Simulation summary

crystal	symmetry	case	theory	remark	result
Mg2CuZn3 (10-14) surface	R-3m	-	r²SCAN	-	surface energy 1.3 J/m2
Ca2LaRuO6	P-1	-	r²SCAN	-	gap slope with pressure -9.9 meV/GPa; calculated gap slope with log volume 1.39 eV; calculated least direct gap slope with log volume 1.37 eV; log moment slope with log volume 0.10; hydrostatic bulk modulus 141 GPa
WIrB4	P-6m2	-	r²SCAN	-	interband ε2 (3 eV) 15; interband ε2 (5 eV) 12
MnGe(BO3)2	R-3	-	r2SCAN+U	-	rms displacement along one axis at 298 K (Mn) 0.075 Å; rms displacement along one axis at 298 K (Ge) 0.056 Å; rms displacement along one axis at 298 K (B) 0.065 Å; rms displacement along one axis at 298 K (O) 0.070 Å
Ba2SrWO6	C2/m	K_Ba center, optimal growth conditions for forming the defect	r2SCAN with HSE06 band edges	-	formation energy with Fermi level at valence band top (charge 0) 0.99 eV; formation energy with Fermi level at valence band top (charge -1) 2.08 eV
Ba3Pd8Pt	R-3m	-	r²SCAN	-	electrons per atom (filled shells, Ba 5p) 5.9; band centre from the Fermi level (filled shells, Ba 5p) -13.13 eV; electrons per atom (filled shells, Pd 4d) 9.4; band centre from the Fermi level (filled shells, Pd 4d) -2.30 eV; electrons per atom (filled shells, Pt 5d) 9.2; band centre from the Fermi level (filled shells, Pt 5d) -2.63 eV
Sn4Os3O14	Pnnm	-	r²SCAN	-	density 8.72 g/cm³; energy above competing phases 24 meV/atom; cohesive energy 5.17 eV/atom
PtBiSb	P2_13	-	r²SCAN	-	bulk modulus 103 GPa
NaTl2RhCl6	Fm-3m	-	r2SCAN+rVV10 shifted to the HSE06 gap	-	onset of direct absorption at 10 per μm 4.48 eV; direct absorption at 589 nm 0.00 per μm; efficiency of an ideal solar cell 0.5 μm thick by direct absorption 2.0 %
Tl2AgPu3O12	C2/m	-	r²SCAN	-	sizes of spin moments (with spin-orbit coupling, Pu) 0.95 μB; net spin moment (with spin-orbit coupling) 0.94 μB per formula unit
Tl2InGaCl6	R-3	-	r2SCAN+rVV10	-	electron mass (in the ab plane) 0.46 m_e; electron mass (along c) 0.71 m_e
potassium dioxodithiomolybdate	C2/c	-	r2SCAN+rVV10	-	electrons per atom (filled shells, K 3p) 6.0; band centre from the valence band top (filled shells, K 3p) -12.46 eV; electrons per atom (filled shells, Mo 4d) 4.1; band centre from the valence band top (filled shells, Mo 4d) -4.04 eV; electrons per atom (filled shells, O 2p) 4.7; band centre from the valence band top (filled shells, O 2p) -3.29 eV
manganese disilicide	I4/mmm	-	r²SCAN	-	largest atomic moment 1.43 μB; magnetisation 0.00 T; size of the spin polarisation at Fermi level 0.00 %; lead of parallel spins over the best other order -19 meV per magnetic atom
Th3P4-type Th3Sb4	-	temperature: 600, carriers: electrons, doping: 19	r²SCAN	-	mobility of electrons at 600 K by AMSET along the second-best axis 130 cm²/(V s); share of polar phonons in the pure crystal's scattering of electrons at 600 K 96 %; rate at which polar phonons scatter electrons in the pure crystal at 600 K 31.1 per ps; mobility with 10¹⁹ electrons per cm³ at 600 K by AMSET 125 cm²/(V s); conductivity with 10¹⁹ electrons per cm³ at 600 K by AMSET 725 S/cm; peak power factor with electrons at 600 K by AMSET along the best axis 29.7 μW/(cm K²)
Sc2W3Si4	Pnma	-	r²SCAN	-	density 8.98 g/cm³; energy above competing phases -66 meV/atom; cohesive energy 6.23 eV/atom; states at Fermi level 0.30 per eV per atom
GaB2P2Sb	P3m1	-	r²SCAN	without LO-TO splitting	highest zone-center phonon frequency 717 cm-1